According to PBEsol, monoclinic GdI₃O₉ (space group P2₁/c) has a Debye characteristic temperature from elastic data of 282.8 K.